Computed values

Within r2SCAN, InTaSe2 [P-6m2] is found to have a theoretical electronic band gap of 0.00 eV. Within r2SCAN, Ba3Ga2Ge4O14 [P321] is found to have a shear modulus of 52.7 GPa, a modulus of elasticity of 137 GPa, a Poisson's coefficient ν of 0.29, a theoretical density of 5.50 g/cm3, an inverse volume compressibility of 111 GPa and a universal anisotropy of 0.24. Within r2SCAN, ScSnF7 [No. 4] is found to have a zz component of the Sc electric-field-gradient tensor in its principal axis system of 2.73 ×10²¹ V/m², a scandium electric field gradient (EFG) asymmetry parameter of 0.52, a magnitude of the Sc quadrupole coupling constant of 14.5 MHz, a highest Sc NQR frequency of 3.02 MHz, a zz component of the Sn electric-field-gradient tensor in its principal axis system of -5.61 ×10²¹ V/m² and a tin electric field gradient (EFG) asymmetry parameter of 0.08. Within HSE06, YIn3AlN5 [No. 44] is found to have a bulk modulus of 147 GPa. Ba2CrN3 [No. 64] was studied in HSE06, where its magnitude of the largest Cr magnetic moment within atomic spheres equals 0.76 Bohr magnetons. Ba2Ca2P2O [No. 139] was studied in HSE06 with spin–orbit coupling, where its ni at 600 K equals 5.8e+14 cm^-3 and its ni at 900 K equals 4.6e+16 cm^-3. Within r2SCAN+rVV10, Ir3Si(001) (I4/mcm) covered by Nb5Si3(100) (I4/mcm) is found to have a work of separation of 5.76 J/m2, a shortest nearest-neighbor distance across the interface of 2.37 Å and a contact potential difference Φ(film) − Φ(substrate) of -0.78 eV. Mg5Ni2O8 [No. 71] (start: r²SCAN) was studied in G0W0 from r2SCAN, where its r2SCAN+G0W0 band gap equals 2.46 eV, its smallest direct QP gap between same-spin bands from single-shot GW on r2SCAN equals 2.48 eV, its CBM spin splitting (G0W0, r²SCAN starting point) equals 0.00 eV and its valence band edge spin splitting (G0W0 on r2SCAN) equals 0.00 eV. Within r2SCAN, neutral Ni_V (site 1 of 2) in V3NiO8 [No. 5] (periodic cell with 24 atoms) is found to have a DOS near EF (about ±0.4 eV) of 0.199 states/eV per atom, a spin polarization near EF of -99.47 %, a net μ_spin per cell of 7.001 Bohr magnetons and a maximum site-projected spin moment of 1.893 Bohr magnetons. Y2MgPd3Al4 [No. 115] was studied in r2SCAN, where its Y 4d PDOS at EF (states/eV/Y atom) equals 1.05, its Pd 4d PDOS at EF (states/eV/Pd atom) equals 0.24 and its Al 3p PDOS at EF (states/eV/Al atom) equals 0.70. AgIrO3 [F-43m] was studied in r2SCAN, where its atomic volume equals 12.8 Å³ per atom. Within r2SCAN+rVV10 with HSE06 band edges, substitutional Eu on the Sc site in Sc2GeSe4 [Fd-3m] (under the most favorable growth conditions for the defect) is found to have a formation energy for EF in the middle of the band gap of 0.09 eV.